Simulation summary

Compound; Symmetry; Functional; Result
Ca3NiAl3Ge2; P-62m; r2SCAN meta-GGA; "energy above hull 66 meV/atom; cohesive energy 3.84 eV/atom; states at Fermi level 0.32 per eV per atom; unenhanced Sommerfeld coefficient 6.84 mJ/(mol K²); density 3.77 g/cm³"
Y5Zn intermetallic; No. 123; r2SCAN meta-GGA; "energy above hull 51 meV/atom; cohesive energy 3.76 eV/atom; states at Fermi level 0.89 per eV per atom; unenhanced Sommerfeld coefficient 12.60 mJ/(mol K²); density 4.72 g/cm³"
La6Mg2FeCo intermetallic; No. 160; r2SCAN meta-GGA; "energy above hull 132 meV/atom; cohesive energy 3.61 eV/atom; states at Fermi level 1.11 per eV per atom; unenhanced Sommerfeld coefficient 26.2 mJ/(mol K²); density 5.35 g/cm³"
Y4PtPS2; P2/m; r2SCAN meta-GGA; "energy above hull 86 meV/atom; cohesive energy 5.83 eV/atom; states at Fermi level 0.51 per eV per atom; unenhanced Sommerfeld coefficient 9.68 mJ/(mol K²); density 5.94 g/cm³; formation energy with spin-orbit coupling -1.894 eV/atom"
manganese antimonide MnSb3; No. 62; r2SCAN meta-GGA; "energy above hull 79 meV/atom; cohesive energy 2.75 eV/atom; states at Fermi level 0.35 per eV per atom; unenhanced Sommerfeld coefficient 3.28 mJ/(mol K²); density 6.30 g/cm³; formation energy with spin-orbit coupling -0.039 eV/atom"
Nb4SnC2P; No. 187; r2SCAN meta-GGA; "energy above hull 13 meV/atom; cohesive energy 6.65 eV/atom; states at Fermi level 0.43 per eV per atom; unenhanced Sommerfeld coefficient 8.00 mJ/(mol K²); density 7.64 g/cm³; formation energy with spin-orbit coupling -0.696 eV/atom"
Sr2AgZn4Sn3; P-4m2; r2SCAN meta-GGA; "energy above hull 19 meV/atom; cohesive energy 2.60 eV/atom; states at Fermi level 0.30 per eV per atom; unenhanced Sommerfeld coefficient 7.0 mJ/(mol K²); density 6.44 g/cm³; formation energy with spin-orbit coupling -0.384 eV/atom"
Zr2Zn; Cmcm; r2SCAN meta-GGA; "energy above hull 57 meV/atom; cohesive energy 4.44 eV/atom; states at Fermi level 0.73 per eV per atom; unenhanced Sommerfeld coefficient 5.16 mJ/(mol K²); density 6.86 g/cm³"